According to AMSET (on r2SCAN+U's bands), orthorhombic Ti2SnO6 (Pbcn) (light: sun, lifetime: 1, gap: HSE06, bands: semilocal) has a mobility of electrons in the cell of 18.3 cm²/(V s) and a mobility of holes in the cell of 13.9 cm²/(V s).